Calculated properties

## monoclinic Mg1 O3 Zn2 (Cc)
DFT-r2SCAN results
Frohlich mass (hole): 2.9 m_e
Frohlich mass (electron): 0.27 m_e

## kesterite Ag2ZnSnTe4
DFT-r2SCAN results
Frohlich mass (hole): 0.24 m_e
Frohlich mass (electron): 0.064 m_e

## rhombohedral Be1 Cl6 Ge1 Na2 (R3)
DFT-r2SCAN results
Frohlich mass (hole): 6.7 m_e
Frohlich mass (electron): 1.6 m_e

## 3R-MoTe2 (R3m)
DFT-r2SCAN results
Frohlich mass (hole): 1.4 m_e
Frohlich mass (electron): 0.58 m_e

## θ-aluminum oxide
DFT-r2SCAN results
Frohlich mass (hole): 3.6 m_e
Frohlich mass (electron): 0.40 m_e